Simulation summary

Within HSE, a defect pair of a vacancy on the hafnium sublattice and hafnium-site silicon in HZO (Pc) (ordered alloy structure) (remark: Si_Hf–v_Hf(+1) can rearrange into a lower defect; the host may rearrange around Si_Hf–v_Hf(+1); a lower state of Si_Hf–v_Hf(+1) may be missing; the host may rearrange around Si_Hf–v_Hf(0)) is found to have a transition level ε(+/0) measured from the VBM of 0.79 eV and a transition level ε(+/0) measured down from the CBM of 4.79 eV. Ba on Hf's site in BaHfN2 (P4/nmm) was studied in r²SCAN with HSE06 band edges, where its transition level ε(−/2−) measured from the VBM equals 1.43 eV and its transition level ε(−/2−) measured down from the CBM equals 0.86 eV. A vacancy on the oxygen sublattice in MgZnO2 (Pmc21) (Wyck. 2a, frac. coords. 0 0.16 0.62) was studied in HSE (remark: further charges may be stable), where its transition level ε(2+/0) measured from the VBM equals 2.30 eV and its transition level ε(2+/0) measured down from the CBM equals 1.56 eV. A vacancy on the germanium sublattice in diopside-type CaMgGe2O6 was studied in HSE (remark: further charges may be stable), where its transition level ε(−/2−) measured from the VBM equals 3.39 eV, its transition level ε(−/2−) measured down from the CBM equals 1.78 eV, its transition level ε(2−/4−) measured from the VBM equals 3.60 eV and its transition level ε(2−/4−) measured down from the CBM equals 1.57 eV. Within r²SCAN+rVV10 with HSE06 band edges, cadmium-site neodymium in CdZn3Se4 (P-4m2) (remark: 4f levels left out) is found to have a transition level ε(+/0) measured from the VBM of 2.09 eV and a transition level ε(+/0) measured down from the CBM of 0.02 eV. Te vacancy in ZnAlSbTe (R3m) was studied in DD-RSH-CAM (remark: further charges may be stable), where its transition level ε(2+/0) measured from the VBM equals 0.78 eV, its transition level ε(2+/0) measured down from the CBM equals 1.50 eV, its transition level ε(0/2−) measured from the VBM equals 1.64 eV and its transition level ε(0/2−) measured down from the CBM equals 0.64 eV. Barium-site lanthanum in BaSr2O3 (P-3m1) was studied in r²SCAN with HSE06 band edges (remark: further charges may be stable), where its transition level ε(+/0) measured from the VBM equals 4.14 eV and its transition level ε(+/0) measured down from the CBM equals 0.01 eV. Selenium-site phosphorus in CsGaSe3 (P21/c) (on the 4e position, fractional coordinates 0.05, 0.68, 0.86) was studied in r²SCAN+rVV10 with HSE06 band edges, where its transition level ε(+/0) measured from the VBM equals 0.74 eV, its transition level ε(+/0) measured down from the CBM equals 1.99 eV, its transition level ε(0/−) measured from the VBM equals 0.84 eV and its transition level ε(0/−) measured down from the CBM equals 1.89 eV. V on Ca's site in CaF2 (Fm-3m) was studied in DD-RSH-CAM, where its transition level ε(0/−) measured from the VBM equals 12.24 eV and its transition level ε(0/−) measured down from the CBM equals 1.10 eV. Within r²SCAN+rVV10 with HSE06 band edges, C on Sb's site in Ba2ZnSb2 (Ibam) (remark: further charges may be stable) is found to have a transition level ε(+/−) measured from the VBM of 0.34 eV and a transition level ε(+/−) measured down from the CBM of 0.46 eV. Oxygen-site chlorine in YBiO4 (P2/c) (4g (0.24, 0.06, 0.57)) was studied in HSE, where its transition level ε(+/0) measured from the VBM equals 2.15 eV and its transition level ε(+/0) measured down from the CBM equals 0.01 eV. A defect pair of cadmium-site sodium and cadmium-site silver in zincblende cadmium telluride was studied in HSE, where its transition level ε(0/2−) measured from the VBM equals 0.63 eV and its transition level ε(0/2−) measured down from the CBM equals 0.89 eV. Within HSE, N on Se's site in CdZn4Se5 (I-4m2) (site 4f at 0 0.5 0.65) is found to have a transition level ε(0/−) measured from the VBM of 0.08 eV and a transition level ε(0/−) measured down from the CBM of 2.03 eV. Within HSE, the titanium self-interstitial in PbTi2O6 (C2/m) (remark: further charges may be stable) is found to have a transition level ε(+/0) measured from the VBM of 2.22 eV and a transition level ε(+/0) measured down from the CBM of 0.00 eV. Bismuth-site tin in bismuth platinate pyrochlore was studied in DD-RSH-CAM (remark: further charges may be stable), where its transition level ε(+/0) measured from the VBM equals 1.90 eV and its transition level ε(+/0) measured down from the CBM equals 0.56 eV. Germanium-site phosphorus in Ge7Si25 (P1) (Wyck. 1a, frac. coords. 0.87 0.37 0.75) was studied in HSE, where its transition level ε(+/0) measured from the VBM equals 1.04 eV and its transition level ε(+/0) measured down from the CBM equals 0.03 eV. A defect pair of tin-site zinc and tin-site aluminum in cassiterite (tin dioxide) was studied in r²SCAN (remark: the host may rearrange around Al_Sn–Zn_Sn(-1)), where its transition level ε(−/2−) measured from the VBM equals 0.61 eV. A defect pair of zinc-site sodium and zinc-site sodium in zincblende zinc sulfide was studied in HSE, where its transition level ε(0/2−) measured from the VBM equals 1.04 eV and its transition level ε(0/2−) measured down from the CBM equals 2.33 eV. Antimony-site tin in 2H-gallium antimonide was studied in r²SCAN+rVV10 with HSE06 band edges, where its transition level ε(0/−) measured from the VBM equals 0.02 eV and its transition level ε(0/−) measured down from the CBM equals 0.72 eV. Magnesium-site aluminum in Mg2Sn2As3P (C2) was studied in HSE, where its transition level ε(+/0) measured from the VBM equals 1.47 eV and its transition level ε(+/0) measured down from the CBM equals 0.01 eV. Within r²SCAN with HSE06 band edges, Li on Sr's site in SrNiF6 (R-3m) is found to have a transition level ε(0/−) measured from the VBM of 0.26 eV and a transition level ε(0/−) measured down from the CBM of 3.68 eV. Within HSE, gallium-site silicon in Y3GaS6 (Cmc21) is found to have a transition level ε(+/−) measured from the VBM of 2.74 eV and a transition level ε(+/−) measured down from the CBM of 0.35 eV. Within HSE, a defect pair of zirconium-site calcium and oxygen-site carbon in monoclinic zirconia is found to have a transition level ε(−/2−) measured from the VBM of 3.63 eV, a transition level ε(−/2−) measured down from the CBM of 1.57 eV, a transition level ε(2−/4−) measured from the VBM of 3.72 eV and a transition level ε(2−/4−) measured down from the CBM of 1.49 eV. Hafnium-site vanadium in a-Hf33.33O66.67 (avg. over sites) was studied in HSE (remark: this method failed its lab check; a learned potential made the glass), where its transition level ε(+/0) measured from the VBM equals 1.80 eV, its transition level ε(+/0) measured down from the CBM equals 3.82 eV, its transition level ε(0/−) measured from the VBM equals 2.74 eV, its transition level ε(0/−) measured down from the CBM equals 2.88 eV, its transition level ε(−/2−) measured from the VBM equals 4.39 eV and its transition level ε(−/2−) measured down from the CBM equals 1.23 eV. Within HSE, copper-site magnesium in CuIn2PS2 (I-4m2) is found to have a transition level ε(+/0) measured from the VBM of 0.97 eV and a transition level ε(+/0) measured down from the CBM of 0.01 eV. Interstitial S in Zn4SeS3 (P-43m) was studied in r²SCAN with HSE06 band edges, where its transition level ε(+/0) measured from the VBM equals 0.50 eV, its transition level ε(+/0) measured down from the CBM equals 2.53 eV, its transition level ε(0/2−) measured from the VBM equals 2.78 eV and its transition level ε(0/2−) measured down from the CBM equals 0.25 eV. Barium-site lanthanum in Ba3CaSi2 (Ibam) (Wyck. 4a, frac. coords. 0 0 0.25) was studied in HSE (remark: further charges may be stable), where its transition level ε(+/0) measured from the VBM equals 0.34 eV and its transition level ε(+/0) measured down from the CBM equals 0.00 eV. Within DD-RSH-CAM, antisite arsenic on the boron sublattice in quartz-type boron arsenate (P3121) (remark: further charges may be stable) is found to have a transition level ε(2+/0) measured from the VBM of 4.58 eV and a transition level ε(2+/0) measured down from the CBM of 4.40 eV. Within PBE0, a defect pair of an interstitial hydrogen atom and aluminum-site titanium in α-alumina is found to have a transition level ε(2+/+) measured from the VBM of 3.92 eV, a transition level ε(+/0) measured from the VBM of 4.57 eV, a transition level ε(0/−) measured from the VBM of 5.95 eV and a transition level ε(−/2−) measured from the VBM of 7.54 eV. Within HSE, the lanthanum self-interstitial in La4Bi2S9 (Pnma) (remark: further charges may be stable) is found to have a transition level ε(3+/2+) measured from the VBM of 1.56 eV, a transition level ε(3+/2+) measured down from the CBM of 0.15 eV, a transition level ε(2+/+) measured from the VBM of 1.64 eV, a transition level ε(2+/+) measured down from the CBM of 0.07 eV, a transition level ε(+/0) measured from the VBM of 1.69 eV and a transition level ε(+/0) measured down from the CBM of 0.02 eV. Cl on S's site in BiAl2S4 (P4/nnc) was studied in DD-RSH-CAM (remark: further charges may be stable), where its transition level ε(+/−) measured from the VBM equals 2.77 eV and its transition level ε(+/−) measured down from the CBM equals 1.05 eV. Antisite arsenic on the gallium sublattice in chalcopyrite Ga2AsP was studied in r²SCAN with HSE06 band edges, where its transition level ε(−/2−) measured from the VBM equals 2.02 eV and its transition level ε(−/2−) measured down from the CBM equals 0.04 eV.